DFT results

## ReZn (Pm-3m)
PET-OMat-S (machine-learned potential) results
unit cell volume: 28.27 Å³
number of atoms in the cell: 2

## P2TaV (Imm2, no. 44)
optB88-vdW results
unit cell volume: 118.5 Å³
number of atoms in the cell: 8
volume per atom: 14.82 Å³

## Cd4SSe4Zn (Cm, no. 8)
PET-OMAD-S (machine-learned potential) results
unit cell volume: 522.3 Å³
number of atoms in the cell: 20

## Mn7O12Th (Im-3, no. 204)
r2SCAN meta-GGA results
unit cell volume: 420.8 Å³
number of formula units Z: 2

## Bi3SbTe6 (Cm, no. 8)
r2SCAN+D3(BJ) results
unit cell volume (Z = 2): 688.8 Å³
volume per atom: 34.44 Å³

## Bi2S2Se (R-3m)
r2SCAN+D3(BJ) results
unit cell volume (hexagonal axes, Z = 3): 406.5 Å³

## AgAuSn (Imm2, no. 44)
HISS+SOC results
unit cell volume: 126.8 Å³
number of formula units Z: 2

## Gd6LaN10NaZr2 (P-6m2, no. 187)
r2SCAN meta-GGA results
unit cell volume: 297.6 Å³
number of atoms in the cell: 20